Simulation summary

r²SCAN run on (101)-oriented tetragonal Co₃Ni₄ surface (space group I4/mmm), Ni termination above Co, Ni, Co, Ni and Co finished: vacuum work function = 4.38 eV
r²SCAN run on (100)-oriented orthorhombic NdNi₂In surface (space group Pmma), Ni termination above NdNiIn finished: vacuum work function = 3.89 eV
rev-vdW-DF2 run on (101)-oriented tetragonal ZrW₄Mo₅ surface (space group P4/mmm), 6.2 Å slab finished: vacuum work function = 3.84 eV
r²SCAN run on (310)-oriented tetragonal ScZr₄N₄ surface (space group I4/m) finished: vacuum work function = 2.64 eV
HSE06 run on (100)-oriented tetragonal BaZn₂AlSn surface (space group I4mm), 9.2 Å slab finished: vacuum work function = 3.53 eV
r²SCAN run on ZrSn2 (space group Fddd), (010) surface, ending in Sn over Zr finished: vacuum work function = 4.42 eV
r²SCAN run on (110)-oriented tetragonal ScTiCo₂ surface (space group P4/mmm), 4.2 Å slab (remark: doubtful) finished: vacuum work function = 3.81 eV
r²SCAN run on trigonal dichromium tritelluride (Cr₂Te₃) (space group P-31c), (10-11) slab, a half-occupied layer of Cr termination above Te finished: vacuum work function = 5.01 eV
r²SCAN run on Co3Ga2Ge2 (space group Cmmm), (010) surface finished: vacuum work function = 4.91 eV
r²SCAN run on BaHf12P15 (space group P-62m), (0001) surface finished: vacuum work function = 2.43 eV
PBEsol run on (010)-oriented monoclinic BaCaFeN₂ surface (space group C2/m), 9.9 Å slab (remark: not the ground state) finished: vacuum work function = 2.72 eV
r²SCAN run on MgScTa2N4 (space group P-3m1), (10-12) surface finished: vacuum work function = 4.22 eV